Computed values

When LiC12 (P6/mmm) is calculated with r2SCAN+rVV10, the strain ε of the layer when freed from the bulk is 0.0 %, the bulk interlayer spacing is 6.95 Å and the minimum interlayer atom–atom distance is 3.24 Å.

We ran r2SCAN+rVV10 on HfTe (No. 129) and found that its strain ε of the layer when freed from the bulk is -0.4 %, its bulk interlayer spacing is 7.20 Å and its minimum interlayer atom–atom distance is 3.88 Å.